Computed values

According to r²SCAN+rVV10, As1 Cu1 Ge1 Te1 (space group R3m, No. 160) has a density of 5.81 g/cm³, a decomposition energy ΔE_d (compound minus competing phases) of 50 meV atom⁻¹, an atomization energy per atom of 3.48 eV/atom and a DOS at E_F of 0.25 per eV per atom.

At the r²SCAN+rVV10 level, amorphous Ge25In16Sb11Se48 (remark: a learned potential made the glass) shows a density of 5.298 g/cm³, an E of 31.377 GPa, a mean coordination number (MCN) of 3.283, an average bond length of 2.642 Å and a formation energy E_f of -0.255 eV/atom.

According to r²SCAN+rVV10, amorphous Al38Zr24Ta21Nb17 oxide (remark: a learned potential made the glass) has a density of 5.38 g/cm³.

According to r2SCAN meta-GGA, Bi1 Cs1 Mo2 O8 (space group P2/c, No. 13) has a density of 5.43 g/cm³, a decomposition energy ΔE_d (compound minus competing phases) of -17 meV atom⁻¹ and an atomization energy per atom of 5.14 eV/atom.

According to r²SCAN+rVV10, In1 Sb1 Si1 Sn1 (space group Pm, No. 6) has a density of 5.17 g/cm³, a decomposition energy ΔE_d (compound minus competing phases) of 69 meV atom⁻¹, an atomization energy per atom of 3.46 eV/atom and a DOS at E_F of 0.03 per eV per atom.

At the r2SCAN meta-GGA level, Al2 B1 Mn1 (space group Cmcm, No. 63) shows a density of 4.23 g/cm³, a decomposition energy ΔE_d (compound minus competing phases) of 44 meV atom⁻¹, an atomization energy per atom of 4.36 eV/atom and a DOS at E_F of 0.30 per eV per atom.

According to r2SCAN meta-GGA, Ba2 Ga1 Sn1 (space group Amm2, No. 38) has a density of 5.050 g/cm³, a mean nearest-neighbour distance of 3.213 Å, a unit cell dimension a of 4.616 Å, a lattice parameter b of 5.133 Å, a c-axis lattice parameter of 12.85 Å and an average of the 7 shortest interatomic distances from the Ba site of 3.640 Å.

According to r2SCAN meta-GGA, Nb1 O4 Y1 (space group F4̄3m, No. 216) has a density of 2.118 g/cm³, a mean nearest-neighbour distance of 1.891 Å, a unit cell dimension a of 9.169 Å and an average of the 4 shortest interatomic distances from the Y site of 2.127 Å. Experiment gives Nb1 O4 Y1 (β-fergusonite, C2/c) a density of 5.57 g/cm³ (calculated from cell).

At the r2SCAN meta-GGA level, Nb4Co6SiGe (space group P-3m1) (1 + 1 superlattice) shows a density of 8.970 g/cm³, a mean nearest-neighbour distance of 2.468 Å, a unit cell dimension a of 4.835 Å, a c-axis lattice parameter of 7.553 Å, a mean Si–neighbor distance (6 nearest neighbors) of 2.334 Å and a mean Ge–neighbor distance (6 nearest neighbors) of 2.403 Å.

According to r2SCAN meta-GGA, Ru1 Ta2 (space group I4/mmm, No. 139) has a density of 15.5 g/cm³.

According to r2SCAN meta-GGA, Ga1 La1 Ni1 (space group P2₁/c, No. 14) has a density of 7.13 g/cm³, a decomposition energy ΔE_d (compound minus competing phases) of -46 meV atom⁻¹, an atomization energy per atom of 4.42 eV/atom and a DOS at E_F of 0.46 per eV per atom.

According to r2SCAN meta-GGA, C3 N1 Ti5 (space group R3m, No. 160) has a density of 4.85 g/cm³, a decomposition energy ΔE_d (compound minus competing phases) of 98 meV atom⁻¹, an atomization energy per atom of 6.78 eV/atom and a DOS at E_F of 0.35 per eV per atom.

According to r²SCAN+rVV10, C2 Mn2 Nb1 (space group P3̄, No. 147) has a density of 6.94 g/cm³, a decomposition energy ΔE_d (compound minus competing phases) of 342 meV atom⁻¹, an atomization energy per atom of 5.81 eV/atom and a DOS at E_F of 0.46 per eV per atom.

At the r2SCAN meta-GGA level, Ga2 O1 (space group Pc, No. 7) shows a density of 5.45 g/cm³, a decomposition energy ΔE_d (compound minus competing phases) of 53 meV atom⁻¹, an atomization energy per atom of 3.97 eV/atom and a DOS at E_F of 0.12 per eV per atom. Experimentally, Ga2 O1 (phase not stated) has a density of 4.77 g/cm³.

According to r2SCAN meta-GGA, In2 O9 Sc4 (space group P3̄c1, No. 165) has a density of 5.08 g/cm³, a decomposition energy ΔE_d (compound minus competing phases) of 45 meV atom⁻¹ and an atomization energy per atom of 6.24 eV/atom.

According to r2SCAN meta-GGA, In2 Si1 Te1 (space group I4̄2d, No. 122) has a density of 5.01 g/cm³, a decomposition energy ΔE_d (compound minus competing phases) of 66 meV atom⁻¹ and an atomization energy per atom of 3.11 eV/atom.